Task: estimate the r2SCAN meta-GGA result for ScHfAu2 [P4/mmm].
Answer: ΔE_f -0.6 eV per atom

Task: estimate the r2SCAN meta-GGA result for Ga3RuZr3 [C2/m].
Answer: unscreened plasma energy of the conduction electrons 2.61 eV, minimum unscreened ħω_p over polarizations 2.09 eV, lowest plasmon energy 16.60 eV, opaque-surface solar absorptance α_sol 45 %, light transmittance τ_v of a 10 nm layer 27 % and width of the hyperbolic region 0.00 eV

Q: What does vdW-DF-cx give for CdMn4Ta [F-43m]?
A: The magnetic moment per atom is 0.4 μB per atom.

Q: What does r2SCAN meta-GGA give for RuNi8S8 [Fm-3m]?
A: The real part of the dielectric function at 633 nm is 2.2 and the imaginary part of the dielectric function at 633 nm is 25.

Q: What does SevenNet-0 (machine-learned potential) give for ZnAl3Ca [I4mm]?
A: The lowest Γ-point phonon frequency excluding acoustic modes (imaginary reported as negative) is 98.11 cm-1.

Task: estimate the DFT-LDA result for SnSeTe [P3m1] (remark: doubtful: it includes the strain energy of another functional's geometry).
Answer: ΔE_f -0.2 eV per atom

Q: What does r2SCAN+rVV10 give for AuRuTe4 [P2/m]?
A: The ΔE for the lowest-energy site swap of two unlike atoms is 1.37 eV.

Q: What does r2SCAN+rVV10 with HSE06 band edges give for I-43d Bi4Si3O12(110) on R-3c IrF3(10-14)?
A: The valence band lineup (film measured from the substrate) is -1.18 eV.

Task: estimate the r2SCAN meta-GGA result for Sc2TiSnN [P4/mmm].
Answer: ε″ (interband, 0.5 eV) 54, ε″ (interband, 0.75 eV) 33, ε″ (interband, 1 eV) 25, ε″ (interband, 1.25 eV) 23, ε″ (interband, 1.5 eV) 19 and ε″ (interband, 2 eV) 13

Q: What does DFT-LDA give for Na2H16SO12 [P-1] (remark: doubtful)?
A: The harmonic mean of the directional hole effective masses is 5.636 m_0.

Q: What does r2SCAN meta-GGA give for perovskite-type YRh3B [Pm-3m]?
A: The bulk modulus B is 194 GPa.

Q: What does r2SCAN meta-GGA give for a (112) slab of AlGa2Zr [I4/mmm]?
A: The surface energy per unit area is 1.3 J/m2.

Task: estimate the r2SCAN meta-GGA result for GaAl5SbAs5 [P3m1] (-4.5% biaxial strain in the (0001) plane).
Answer: volume 22 Å^3/atom

Q: What does r2SCAN+rVV10 give for GdNH3Br3 [P-1]?
A: The largest local spin moment inside an integration sphere is 6.91 μ_B.

Q: What does r2SCAN meta-GGA give for hcp Hf [P63/mmc] (at 600 K) (remark: metallic, and in good metals electrons carry most of the heat; by r2SCAN, their part is 26 W/(m K) at 300 K; the lattice part leaves out scattering by electrons, so may be too high)?
A: The a-axis lattice thermal conductivity is 8.0 W/mK, the lattice thermal conductivity along the b axis is 8.0 W/mK and the lattice part of the thermal conductivity along c is 8.1 W/mK.

Q: What does HSE06+BSE give for Kr [Fm-3m] (at 1.5 GPa)?
A: The ground-state direct-exciton binding energy is 1.309 eV, the lowest dipole-allowed exciton energy is 7.495 eV and the refractive index n at 589 nm with electron-hole interaction is 1.605.
Experimentally, Kr (solid, Fm-3m) at ambient pressure has an exciton binding energy of 1.5 eV (Frenkel exciton ground state) and a refractive index of 1.367 (at 589 nm, 67 K).

Q: What does r2SCAN+rVV10 give for BiGaO5C [C2/m]?
A: The magnetic moment per atom is 0.0 μB per atom.

Task: estimate the r2SCAN meta-GGA result for PdLiH [P4/mmm].
Answer: real part of the dielectric function at 633 nm 4.1 and imaginary part of the dielectric function at 633 nm 5.4

Task: estimate the r2SCAN+rVV10 result for C4H14Al2N2O10P2 [P21/c].
Answer: bulk modulus B 37 GPa

Q: What does r2SCAN+rVV10 give for C4H6O6Zn [P21/c]?
A: The energy per unit area required to peel a layer from the bulk is 39.6 meV/Å², the energy cost per atom of exfoliating a layer is 68 meV per atom, the exfoliation energy without layer relaxation is 54.3 meV/Å², the ionisation energy I of the free-standing layer is 6.38 eV and the monolayer EA is 3.03 eV.

Task: estimate the r2SCAN with spin–orbit coupling result for mobile electrons in CaB2S4 [Cccm].
Answer: Seebeck coefficient at 900 K and a carrier concentration of 1e+18 cm⁻³ -569 μV/K, Seebeck coefficient at 900 K and a carrier concentration of 1e+19 cm⁻³ -372 μV/K and Seebeck coefficient at 900 K and a carrier concentration of 1e+20 cm⁻³ -185 μV/K

Q: What does r2SCAN meta-GGA give for Cu2ThGe2 [I4/mmm]?
A: The ε″ (interband, 3 eV) is 17 and the ε″ (interband, 5 eV) is 9.9.

Q: What does r2SCAN meta-GGA give for Ag5Ba [P6/mmm]?
A: The ρ is 8.26 g/cm^3, the E_coh is 2.89 eV per atom and the N(E_F) is 0.558 per eV per atom.

Task: estimate the r2SCAN+rVV10 result for Sr2LaUS6 [P21/c].
Answer: ΔE_hull 41 meV per atom, E_coh 5.43 eV per atom, ρ 4.60 g/cm^3 and formation energy E_f calculated with spin–orbit coupling (SOC) -2.178 eV per atom

Q: What does r2SCAN meta-GGA give for Mg2SrS3 [P-3m1] (temp. 600 K)?
A: The κ_lat is 1.9 W/mK, the lattice thermal conductivity κ_pure of isotopically pure material is 1.9 W/mK, the κ_lat (grain size 100 nm) is 1.6 W/mK, the phonon thermal diffusivity D_ph is 0.97 mm²/s, the C_V is 1.96 MJ/(m³ K) and the anharmonic phonon linewidth as a percentage of phonon frequency (weighted by heat capacity) is 6.3.

Task: estimate the DD-r2SCANH with spin-orbit coupling result for AlGaF6 [R-3].
Answer: energy by which the lowest direct gap exceeds the band gap with the DD-r2SCANH functional 0.00 eV

Task: estimate the r2SCAN meta-GGA result for GaMg4Ba2Si3 [P-4m2].
Answer: ΔE_f -0.3 eV per atom

Q: What does MACE-MPA-0 (machine-learned potential) give for La4PTe2Se [P2/m]?
A: The bulk modulus B is 58 GPa.

Q: What does r2SCAN meta-GGA give for PuBa4N5 [I4]?
A: The splitting between the top valence band and the next same-spin band is 0.19 eV.

Task: estimate the r2SCAN meta-GGA result for CoLaSr [Cmcm].
Answer: volume 34 Å^3/atom

Task: estimate the r2SCAN+rVV10 result for NH4ZrF5·H2O [P21/c].
Answer: ΔE_f -2.1 eV per atom
In experiments on NH4ZrF5(H2O) (phase not stated), the formation enthalpy is -652 kcal/mol.

Task: estimate the r2SCAN meta-GGA result for pyrochlore Sc2Si2O7 [Fd-3m].
Answer: mean optical dielectric constant 4.10, isotropic average of the static dielectric tensor 20.5, average polar phonon energy 83 meV and ⟨ħω_ph⟩ 60 meV